First-principles data

formula & space group & theory & remark & total magnetic moment [μB/formula unit] \\
\hline
BaFeBr4 & I4122, #98 & r2SCAN+U+rVV10 & - & 0.00 \\
hexagonal Laves phase CaMg2 & - & r²SCAN & - & 0.00 \\
Ca2AgZn & Fm-3m, #225 & r²SCAN & - & 0.00 \\
MoOCl3 & P21/c & r2SCAN+U+rVV10 & - & 0.00 \\
Gd2CuO4 & I4/mmm & GGA-PBEsol & other calculations of this phase find no net moment & 13.99 \\
InHf2AsTe2 & P-3m1, #164 & r2SCAN+rVV10 & - & 0.00 \\
CdMn3Rh8O16 & P-4m2 & PBE+U & another spin order may be lower & 5.01 \\
Na4Mn3FeO8 & P2/m & r²SCAN & another spin order may be lower & 1.01 \\
L10 CrPt & P4/mmm & HSE12 & - & 0.00 \\
Ta2FeCoPt4 & Cmmm, #65 & rMS-RPBEl & another spin order may be lower & 3.88 \\
KThMg2P2N & P4/nmm & r2SCAN+rVV10 & - & 0.00 \\
Pb6Lu2O9 & Cccm, #66 & r²SCAN & - & 0.00 \\